Calculated properties

## tetragonal SnCu₃S₄
DFT (r2SCAN) results
electronic DOS at the Fermi energy: 0.48 per eV per atom

## Al₂GaMgSr [Imm2]
DFT (r2SCAN) results
electronic DOS at the Fermi energy: 0.24 per eV per atom

## Sr3GaSn2 [Pnma]
DFT (r2SCAN) results
electronic DOS at the Fermi energy: 0.52 per eV per atom

## InAc₂CaN [P4/mmm]
r2SCAN+rVV10 results
electronic DOS at the Fermi energy: 0.18 per eV per atom

## Al₁₂IrMg₁₆ [Cm]
DFT (r2SCAN) results
electronic DOS at the Fermi energy: 0.34 per eV per atom

## TaFeRu2 [Fm-3m]
DFT (r2SCAN) results
electronic DOS at the Fermi energy: 0.24 per eV per atom

## In₂RhMgBa [P4/mmm]
DFT (r2SCAN) results
electronic DOS at the Fermi energy: 0.48 per eV per atom

## RuLi₂O₄ [P4₁22]
DFT (r2SCAN) results
electronic DOS at the Fermi energy: 0.18 per eV per atom

## Pd₄TiHf₂As₄ [Pm]
DFT (r2SCAN) results
electronic DOS at the Fermi energy: 0.13 per eV per atom

## Al₂La₃Ba [Pmc2₁]
DFT (r2SCAN) results
electronic DOS at the Fermi energy: 0.90 per eV per atom

## NiIr2Se4 [Fd-3m]
DFT (r2SCAN) results
electronic DOS at the Fermi energy: 0.52 per eV per atom

## PdS2 [Pnnm]
DFT (r2SCAN) results
electronic DOS at the Fermi energy: 0.48 per eV per atom

## Ni₃CoY₃ [C2/m]
DFT (r2SCAN) results
electronic DOS at the Fermi energy: 0.64 per eV per atom

## Au₂Ca₃Si₃ [Cmcm]
DFT (r2SCAN) results
electronic DOS at the Fermi energy: 0.34 per eV per atom

## Pt₂Nb [Immm]
DFT (r2SCAN) results
electronic DOS at the Fermi energy: 0.53 per eV per atom

## RuPuB₄ [Pbam]
DFT (r2SCAN) results
electronic DOS at the Fermi energy: 0.35 per eV per atom

## Al₅RhY [P4/mmm]
DFT (r2SCAN) results
electronic DOS at the Fermi energy: 0.26 per eV per atom

## Sc₂BaSb₂O [P4/mmm]
r2SCAN+rVV10 results
electronic DOS at the Fermi energy: 0.15 per eV per atom

## Au₂Rb₆CsO [P1]
DFT (r2SCAN) results
electronic DOS at the Fermi energy: 0.44 per eV per atom

## NbPd4Cu [C2/m]
DFT (r2SCAN) results
electronic DOS at the Fermi energy: 0.48 per eV per atom

## InCuMgLa [F-43m]
DFT (r2SCAN) results
electronic DOS at the Fermi energy: 0.41 per eV per atom

## Sn₃MnV₁₂ [Pmmm]
DFT (r2SCAN) results
electronic DOS at the Fermi energy: 0.84 per eV per atom

## In₂NiBiO₆ [R3]
r2SCAN+U results
electronic DOS at the Fermi energy: 0.16 per eV per atom

## ordered Ti₃In₀.₂₅Ga₀.₇₅ [Pmmm]
DFT (r2SCAN) results
electronic DOS at the Fermi energy: 0.91 per eV per atom

## Sr2Pd3AlSi4 [P-4m2]
DFT (r2SCAN) results
electronic DOS at the Fermi energy: 0.34 per eV per atom

## Pt₂Mo [I4/mmm]
DFT (r2SCAN) results
electronic DOS at the Fermi energy: 0.65 per eV per atom

## CuNiP [F-43m]
DFT (r2SCAN) results
electronic DOS at the Fermi energy: 0.55 per eV per atom

## Ba2Mg4Zn3Al [P-4m2]
DFT (r2SCAN) results
electronic DOS at the Fermi energy: 0.56 per eV per atom

## La3Cu4In7 [C2/m]
DFT (r2SCAN) results
electronic DOS at the Fermi energy: 0.45 per eV per atom

## Ru₂Zr₁₃ [P-1]
DFT (r2SCAN) results
electronic DOS at the Fermi energy: 1.01 per eV per atom

## Zn₂Au₂Pd [R-3m]
DFT (r2SCAN) results
electronic DOS at the Fermi energy: 0.21 per eV per atom

## ZrIr6Si4 [P-6m2]
DFT (r2SCAN) results
electronic DOS at the Fermi energy: 0.45 per eV per atom